| compound | space group | method | total spin moment [μB/formula unit] |
|---|---|---|---|
| V2PBr | Amm2 | r2SCAN | 0.00 |
| CuBeScS3 | R3m | r2SCAN | 0.00 |